Simulation summary

When Ag2PdIrF8 in P-1 is calculated with DFT (r2SCAN), the mean spins with what they induce (Ir) is 1 μB.

When Nb3Mn2Al3 in Immm is calculated with DFT (r2SCAN), the mean spins with what they induce (Mn) is 2.67 μB.

When La2Rh2O7 in Fd-3m is calculated with DFT (r2SCAN), the mean spins with what they induce (Rh) is 1 μB.

When Y2Fe2CP2 in C2/m is calculated with DFT (r2SCAN) (remark: The state that began with all its spins parallel has moments of quite other sizes, and lies 76 meV per spin above this order in r2SCAN, which is far less than in the model. So its spins don't follow the model, and none of these values can be relied on), the mean spins with what they induce (Fe) is 1.74 μB.

When C2H8Cl2CoN4S2 in Cc is calculated with r2SCAN+rVV10, the mean spins with what they induce (Co) is 3 μB.

When C8H9F8N4NiP in P4/nmm is calculated with r2SCAN+rVV10, the mean spins with what they induce (Ni) is 2 μB.

We ran r2SCAN+U on Ca2CrF6 in P42/mnm and found that its mean spins with what they induce (Cr) is 4 μB.

We ran r2SCAN+U on CoV2O6·2H2O in Pnma and found that its mean spins with what they induce (Co) is 3 μB.

When Ca2RuF8 in C2/m is calculated with DFT (r2SCAN), the mean spins with what they induce (Ru) is 2 μB.

We ran DFT (r2SCAN) on GaCrS3 in Pnma and found that its mean spins with what they induce (Cr) is 3 μB.

When EuTl3 in Pm-3m is calculated with r2SCAN+U, the mean spins with what they induce (Eu) is 7.25 μB.

We ran DFT (r2SCAN) on Ba2RuO5 in P4/mmm and found that its mean spins with what they induce (Ru) is 1.86 μB.

When K2MnO4 in Pnma is calculated with r2SCAN+U, the mean spins with what they induce (Mn) is 1 μB.

We ran DFT (r2SCAN) on Tm6ReO12 in R-3 and found that its mean spins with what they induce (Re) is 1 μB.

We ran DFT (r2SCAN) on CaCu3Ge4O12 in Im-3 and found that its mean spins with what they induce (Cu) is 1 μB.

We ran r2SCAN+U on FrCrF4 in P-62m and found that its mean spins with what they induce (Cr) is 3 μB.